Computed values

- tetragonal HfSe4 in P4/mcc: optB88-vdW cell volume 252.0 Å³, number of atoms in the cell 10
- KScFe2O4 in P4/mmm: DFT (PBE) cell volume (8 atoms) 102.9 Å³
- monoclinic CdI3 in C2: DFT-LDA (remark: doubtful: it relaxed to a cell whose proportions differ from the given one's by over 8%) cell volume 620.6 Å³, number of atoms in the cell 16, volume per atom 38.79 Å³
- ZnP2 in Pna21: PET-MAD-S 1.6 (machine-learned potential) cell volume 236.3 Å³, number of atoms in the cell 12
- MgCr5Se8 in F-43m: r2SCAN meta-GGA cell volume (56 atoms) 1211 Å³, volume per atom 21.62 Å³
- monoclinic ordered PbSe0.5Te0.5 in Cm: DFT (PBEsol) cell volume 740.0 Å³, number of atoms in the cell 24
- tetragonal Cs2UO4 in I4/mmm: HSE06 hybrid DFT cell volume 293.3 Å³, number of atoms in the cell 14, volume per atom 20.95 Å³
- Bi2Te3 in R-3m: PBE+D3(BJ) cell volume (hexagonal axes, 15 atoms) 503.4 Å³
- cubic Ag in Fm-3m: r2SCAN meta-GGA cell volume (4 atoms) 69.21 Å³
- tetragonal Y2InSi2 in P4/mbm: optB86b-vdW cell volume (Z = 2) 215.0 Å³
- tetragonal ZnPb4SSe4 in I4mm: DFT-LDA cell volume (Z = 2) 501.7 Å³
- orthorhombic La5ScAl2 in Amm2: DFT (PBEsol) cell volume 444.6 Å³, number of atoms in the cell 16